[r²SCAN with HSE06 band edges] NaRhZrO4 [Imma], Nb on Zr's site: transition level above valence band (+1/0) = 1.91 eV, transition level below conduction band (+1/0) = 1.17 eV, transition level above valence band (0/-1) = 2.10 eV, transition level below conduction band (0/-1) = 0.98 eV